Simulation summary

CeLi2P2 [#164], (10-12)-oriented surface, top layer P, then Li / r2SCAN / outer atoms move out from slab middle (P) -0.08 Å
Ga2Ge2O7 [#12], (010)-oriented surface, top layer Ga, then 2 O / r2SCAN / outer atoms move out from slab middle (Ga) -0.43 Å
ZnSrSi [#194], (10-11)-oriented surface, top layer half a layer of Sr, then Zn / r2SCAN / outer atoms move out from slab middle (Sr) -0.21 Å
CuSe2 [Pnnm], (010) surface, ending in Se over Cu / r2SCAN / outer atoms move out from slab middle (Se) 0.05 Å
Sc4MgPd5 [P4/mmm], (110) surface, ending in Sc4MgPd5 over Sc4MgPd5 / r2SCAN / outer atoms move out from slab middle (Pd) -0.23 Å / outer atoms move out from slab middle (Sc) 0.02 Å / outer atoms move out from slab middle (Mg) 0.00 Å
SnV3 [#223], (100)-oriented surface, top layer half a layer of V, then V2Sn / r2SCAN / outer atoms move out from slab middle (V) -0.18 Å
NaCl-type scandium monophosphide, (111)-oriented surface, top layer half a layer of P, then Sc / r2SCAN / outer atoms move out from slab middle (P) -0.11 Å
PtSe [P42/mmc], (102) surface, ending in half a plane of Pt over PtSe2 / r2SCAN / outer atoms move out from slab middle (Pt) -2.10 Å
sulvanite (VCu3S4), (100)-oriented surface, top layer half a layer of Cu, then 2 S / r2SCAN / outer atoms move out from slab middle (Cu) -0.26 Å
InZn2PN4 [#31], (010)-oriented surface, top layer Zn2N2, then N / r2SCAN / outer atoms move out from slab middle (N) -0.03 Å / outer atoms move out from slab middle (Zn) -0.27 Å
Mn2Ca3O6 [#139], (101)-oriented surface, top layer MnO, then O / r2SCAN+U / outer atoms move out from slab middle (Mn) -0.09 Å / outer atoms move out from slab middle (O) 0.08 Å
LaS2 [Pnma], (100) surface, ending in half a plane of S over half a plane of S, LaS, LaS and S / r2SCAN / outer atoms move out from slab middle (S) -0.12 Å
C6H8CdI2N4 [C2/c], (100) surface, ending in H over C / r2SCAN+rVV10 / outer atoms move out from slab middle (H) -0.01 Å
CaSi2B2O8 [P-1], (100) surface, ending in O over SiO / r2SCAN / outer atoms move out from slab middle (O) 0.11 Å
ScGd3O [#221], (110)-oriented surface, top layer half a layer of Gd, then GdScO / r2SCAN / outer atoms move out from slab middle (Gd) -0.11 Å
InPt4Sm [#216], (100)-oriented surface, top layer half a layer of Sm, then 2 Pt / r2SCAN / outer atoms move out from slab middle (Sm) -0.40 Å
Pt3Ge [#140], (101)-oriented surface, top layer Pt, then PtGe / r2SCAN / outer atoms move out from slab middle (Pt) -0.16 Å
CuZrGeP [#129], (100)-oriented surface, top layer CuZrGeP, then CuZrGeP / r2SCAN / outer atoms move out from slab middle (Zr) -0.25 Å / outer atoms move out from slab middle (Cu) -0.21 Å / outer atoms move out from slab middle (Ge) 0.13 Å / outer atoms move out from slab middle (P) 0.01 Å
Rh2CeP2 [#129], (100)-oriented surface, top layer Rh2CeP2, then Rh2CeP2 / r2SCAN / outer atoms move out from slab middle (Ce) -0.06 Å
Ta2SrBaO7 [#71], (100)-oriented surface, top layer Ta2SrBaO7, then Ta2SrBaO7 / r2SCAN / outer atoms move out from slab middle (Ba) 0.18 Å / outer atoms move out from slab middle (Sr) -0.09 Å / outer atoms move out from slab middle (Ta) -0.12 Å
V2Si [#62], (101)-oriented surface, top layer Si, then V / r2SCAN / outer atoms move out from slab middle (Si) 0.13 Å
CuBiF6 [#148], (01-12)-oriented surface, top layer F, then 2 F / r2SCAN / outer atoms move out from slab middle (F) -0.42 Å
Al3Cu2 [#164], (10-10)-oriented surface, top layer half a layer of Al, then CuAl / r2SCAN / outer atoms move out from slab middle (Al) -0.03 Å
Sc3Se4 [#12], (001)-oriented surface, top layer Se, then Sc / r2SCAN / outer atoms move out from slab middle (Se) -0.02 Å